Simulation summary

Q: What does SevenNet-l3i5 (machine-learned potential) give for cubic strontium zirconium oxide in Pm-3m, cubic?
A: The conventional cell volume is 73.95 Å³ and the number of formula units Z is 1.